DFT results

Se2Te [C2] by r2SCAN+D3(BJ) (remark: doubtful: it relaxed to a cell whose proportions differ from the given one's by over 8%) -> lowest zone-center optical phonon frequency (negative if imaginary) 103.1 cm⁻¹
Sr3GaBi [C2/m, no. 12] by r2SCAN+rVV10 -> minimum Ga–Ga interatomic distance 2.81 angstrom, distance between the nearest strontium and gallium atoms 3.15 angstrom, distance between the nearest strontium and bismuth atoms 3.36 angstrom